When Ba2Mg14Al3 (space group #166) is calculated with DFT-PBEsol, the unit-cell volume (hexagonal axes) is 1387 Å³ and the number of atoms in the cell is 57.
When Zr3Co2Ga3 (space group #189) is calculated with DFT (r2SCAN), the unit cell volume is 133.0 Å³ and the number of atoms in the cell is 8.
When Tl2SnSeS2 (space group #12) is calculated with DFT (r2SCAN), the cell volume V is 701.0 Å³, the number of formula units Z is 4 and the volume per atom is 29.21 Å³.
We ran DFT (r2SCAN) on Th3Pt3Bi4 (space group I-43d) and found that its unit-cell volume (Z = 4) is 1030 Å³.
When GeF2 (germanium difluoride) (space group #92) is calculated with PET-OMAD-S (machine-learned potential), the cell volume (Z = 4) is 196.6 Å³ and the volume per atom is 16.38 Å³.
We ran PET-MAD-S 1.6 (machine-learned potential) on Mg3SbAsP4 (space group #215) and found that its volume of the conventional unit cell is 213.0 Å³, its number of atoms in the cell is 9 and its volume per atom is 23.66 Å³.
We ran LAK on B2 RuGa (space group Pm-3m) and found that its volume of the unit cell is 28.30 Å³ and its number of formula units Z is 1.
We ran WC on collapsed tetragonal LaFe2As2 (space group I4/mmm) and found that its cell volume V (Z = 2) is 169.1 Å³.
When ZnHg3SSeTe2 (space group Fmm2) is calculated with DFT-PBEsol, the volume of the unit cell is 1856 Å³ and the number of formula units Z is 8.
When ZnSe (zinc selenide) (space group #156) is calculated with hybrid DFT (HSE06), the volume of the unit cell (Z = 10) is 463.3 Å³.
We ran r2SCAN+rVV10 on CdGaAsS (space group Pca21) and found that its conventional cell volume (Z = 4) is 377.8 Å³.
We ran DFT (r2SCAN) on HfTi2Ni2Pd2As4 (space group #6) and found that its unit cell volume (11 atoms) is 175.1 Å³.
We ran DFT-PBEsol on Lu2Si2O7 (lutetium pyrosilicate) (space group #12) and found that its volume of the unit cell (Z = 2) is 275.1 Å³.
When Be3(BO3)F3 (space group Cmc21) is calculated with DFT (r2SCAN), the unit cell volume (Z = 4) is 517.6 Å³.
We ran MACE-MPA-0 (machine-learned potential) on WTaCo3Ir (space group #160) and found that its unit cell volume (hexagonal axes) is 237.5 Å³ and its number of atoms in the cell is 18.
We ran GFN1-xTB (tight binding) on Ga3AlAs4 (space group #156) and found that its cell volume is 374.4 Å³ and its number of formula units Z is 2.